DFT results

1. potassium yttrium borohydride (KY(BH4)4) [Cmcm, no. 63], mobile electrons: r2SCAN + spin-orbit coupling maximum power factor per unit relaxation time (PF/τ) at 300 K 9.5 ×10¹⁰ W/(m K² s), maximum power factor per unit relaxation time (PF/τ) at 600 K 17 ×10¹⁰ W/(m K² s), maximum power factor per unit relaxation time (PF/τ) at 900 K 19 ×10¹⁰ W/(m K² s)